Computed values

When LiAsTe$_2$ (C2/c) is calculated with r2SCAN+rVV10, the density is 5.28 g/cm³, the energy above competing phases is 34 meV/atom and the cohesive energy is 2.83 eV/atom. When lithium tetrahydridoberyllate (Li$_2$BeH$_4$) (I$\bar{4}$) is calculated with r2SCAN meta-GGA, the density is 0.69 g/cm³, the energy above competing phases is 65 meV/atom and the cohesive energy is 2.62 eV/atom. When iron gallium telluride (Fe$_3$GaTe$_2$) (P6$_3$/mmc) is calculated with DFT (PBE), the density is 6.62 g/cm³, the energy above competing phases is 25 meV/atom, the cohesive energy is 3.84 eV/atom and the states at Fermi level is 0.44 per eV per atom. When InBNAs (R3m) is calculated with DFT (PBEsol), the density is 6.013 g/cm³, the mean distance to the nearest neighbour is 1.834 Å, the lattice constant a is 3.455 Å, the lattice constant c is 17.20 Å and the mean distance from the As site to its 3 nearest neighbours is 2.136 Å. When SrSiB$_2$O$_6$ (Ama2) is calculated with DFT (PBE), the density is 3.48 g/cm³, the energy above competing phases is 91 meV/atom and the cohesive energy is 6.40 eV/atom. We ran r2SCAN meta-GGA on BaHg2As2 (I4/mmm) and found that its density is 8.66 g/cm³, its energy above competing phases is 123 meV/atom, its cohesive energy is 2.21 eV/atom and its states at Fermi level is 0.22 per eV per atom. We ran r2SCAN+rVV10 on RhTeBr (C2/m) and found that its density is 6.86 g/cm³ and its cohesive energy is 3.81 eV/atom. We ran DFT (PBE) on Li$_4$TeCl$_2$ (I4$_1$/a) and found that its density is 2.58 g/cm³, its energy above competing phases is 65 meV/atom and its cohesive energy is 3.13 eV/atom. When RuCu$_2$Al (P$\bar{3}$m1) is calculated with DFT (PBEsol), the density is 8.312 g/cm³, the mean distance to the nearest neighbour is 2.575 Å, the lattice constant a is 2.652 Å, the lattice constant c is 8.368 Å and the mean distance from the Ru site to its 12 nearest neighbours is 2.639 Å. Experimentally, Na2UO4 (Cmmm) has a density of 5.71 g/cm³ (orthorhombic). When sodium monouranate (Na$_2$UO$_4$) (Cmmm) is calculated with r2SCAN+rVV10, the density is 5.23 g/cm³, the energy above competing phases is 70 meV/atom and the cohesive energy is 5.57 eV/atom. We ran r2SCAN+rVV10 on HgNbS$_2$ (Pmc2$_1$) and found that its density is 6.93 g/cm³, its cohesive energy is 4.36 eV/atom and its states at Fermi level is 0.499 per eV per atom. We ran r2SCAN meta-GGA on Be3B3C3N (P63/mmc) and found that its density is 2.29 g/cm³, its energy above competing phases is 329 meV/atom and its cohesive energy is 5.87 eV/atom. When Pd6GeSi5 (P4mm) is calculated with DFT (PBEsol), the density is 8.295 g/cm³, the mean distance to the nearest neighbour is 2.469 Å, the lattice constant a is 3.368 Å, the lattice constant c is 15.03 Å and the mean distance from the Pd site to its 10 nearest neighbours is 2.675 Å. We ran r2SCAN+rVV10 on AlCl2F (No. 71) and found that its density is 2.70 g/cm³, its energy above competing phases is 21 meV/atom and its cohesive energy is 4.33 eV/atom. As measured, La2Be2O5 (C2/c) has a density of 6.061 g/cm³ (monoclinic, single crystal, X-ray density, X-ray diffraction). When BEL (La$_2$Be$_2$O$_5$) (C2/c) is calculated with r2SCAN meta-GGA, the density is 6.07 g/cm³, the energy above competing phases is 10 meV/atom and the cohesive energy is 6.66 eV/atom. When NaInTe$_2$ (I$\bar{4}$2d) is calculated with r2SCAN+rVV10, the density is 4.39 g/cm³, the energy above competing phases is 23 meV/atom and the cohesive energy is 2.90 eV/atom. We ran r2SCAN meta-GGA on Pa2FeSi3 (Imm2) and found that its density is 9.17 g/cm³, its energy above competing phases is 9 meV/atom, its cohesive energy is 5.76 eV/atom and its states at Fermi level is 0.88 per eV per atom. When cubic perovskite RbVF$_3$ is calculated with r2SCAN+rVV10, the density is 4.47 g/cm³, the energy above competing phases is -28 meV/atom and the cohesive energy is 4.82 eV/atom. When Ti$_6$RuB$_2$ (Cmmm) is calculated with r2SCAN meta-GGA, the density is 5.54 g/cm³, the energy above competing phases is 58 meV/atom, the cohesive energy is 5.72 eV/atom and the states at Fermi level is 0.96 per eV per atom. We ran r2SCAN meta-GGA on LiMgBO3 (C2/c) and found that its density is 2.64 g/cm³, its energy above competing phases is -8 meV/atom and its cohesive energy is 5.71 eV/atom. When Cs$_2$SrMgBi$_2$ (Ibam) is calculated with r2SCAN+rVV10, the density is 5.09 g/cm³, the energy above competing phases is 20 meV/atom and the cohesive energy is 2.49 eV/atom. When NbSbHS$_2$ (P$\bar{6}$m2) is calculated with vdW-DF-cx, the density is 5.03 g/cm³, the energy above competing phases is 161 meV/atom and the states at Fermi level is 0.25 per eV per atom. We ran r2SCAN meta-GGA on Cu$_2$MgGeSe$_4$ (Pmn2$_1$) and found that its density is 4.95 g/cm³, its energy above competing phases is 20 meV/atom and its cohesive energy is 3.51 eV/atom. We ran r2SCAN meta-GGA on VSbO$_5$ (C2/c) and found that its density is 4.16 g/cm³, its energy above competing phases is -41 meV/atom and its cohesive energy is 5.04 eV/atom.